DFT results

- ZnAg4 (Immm, no. 71): r²SCAN ε_2^inter(0.5 eV) 10, ε_2^inter(0.75 eV) 5.5, ε_2^inter(1 eV) 9.6, ε_2^inter(1.25 eV) 6.1, ε_2^inter(1.5 eV) 3.9, ε_2^inter(2 eV) 2.9
- CaZr4Ir5 (P4/mmm): r²SCAN ε_2^inter(3 eV) 13, ε_2^inter(5 eV) 11
- Hf3Y (P6_3/mmc, no. 194): r²SCAN ε_2^inter(3 eV) 16, ε_2^inter(5 eV) 5.3
- PdTeSe (P3m1, no. 156): r²SCAN+rVV10 ε_2^inter(0.5 eV) 77, ε_2^inter(0.75 eV) 55, ε_2^inter(1 eV) 48, ε_2^inter(1.25 eV) 46, ε_2^inter(1.5 eV) 43, ε_2^inter(2 eV) 25
- Zn6CuCa (P4/mmm, no. 123): r²SCAN ε_2^inter(0.5 eV) 114, ε_2^inter(0.75 eV) 67, ε_2^inter(1 eV) 40, ε_2^inter(1.25 eV) 36, ε_2^inter(1.5 eV) 21, ε_2^inter(2 eV) 8.5
- Bi3PdZr5 (P6_3/mcm, no. 193): r²SCAN ε_2^inter(3 eV) 14, ε_2^inter(5 eV) 14
- ZnIr2Sc3 (P4/mmm, no. 123): r²SCAN ε_2^inter(3 eV) 8.5, ε_2^inter(5 eV) 16
- YCoRuGa2 (I-4m2): r²SCAN ε_2^inter(3 eV) 10, ε_2^inter(5 eV) 6.1
- IrRhMnTi (F-43m, no. 216): r²SCAN ε_2^inter(3 eV) 26, ε_2^inter(5 eV) 12
- TaNb2Rh3 (P4/mmm): r²SCAN ε_2^inter(3 eV) 19, ε_2^inter(5 eV) 14
- Ca3Pd4In4 (Immm): r²SCAN ε_2^inter(3 eV) 9.4, ε_2^inter(5 eV) 3.6
- Ag3RhCa2 (R-3m, no. 166): r²SCAN ε_2^inter(3 eV) 5.9, ε_2^inter(5 eV) 3.3